Calculated properties

Formula  Space group  Functional  Result
NiMg3Si2O8  Pmc21, No. 26  rigid-ion Morse (force field)  unit cell volume 294.0 Å³; number of atoms in the cell 28; volume per atom 10.50 Å³
ordered Zn0.25Cd0.75SiAs2  C2, No. 5  PET-OMat-S (machine-learned potential)  unit cell volume 773.8 Å³; number of atoms in the cell 32; volume per atom 24.18 Å³
CaCd3Sb4O14  R-3m  r²SCAN+rVV10  unit cell volume (hexagonal axes) 816.4 Å³; number of formula units Z 3
Co4IrNb  F-43m, No. 216  hybrid DFT (HSE06)  volume of the conventional unit cell (24 atoms) 306.6 Å³; volume per atom 12.78 Å³
ordered Ga0.5Al0.5P0.75As0.25  P3m1, No. 156  GFN1-xTB (tight binding)  conventional cell volume 176.8 Å³; number of atoms in the cell 8
TaCeC2  Pnma, No. 62  DFT (r2SCAN)  unit cell volume 229.0 Å³; number of atoms in the cell 16
MgNiGeO4  Pnma  r²SCAN+U  cell volume V 302.7 Å³; number of formula units Z 4
BaTi2O5  Pnma  DFT (PBEsol)  cell volume V (Z = 4) 433.1 Å³; volume per atom 13.53 Å³